First-principles data

According to r2SCAN+rVV10, tetragonal Fr4US5 (#79) has a hull distance of 0.0 meV/atom, a density of 5.75 g/cm3 and a DFT+SOC formation energy of -1.422 eV/atom.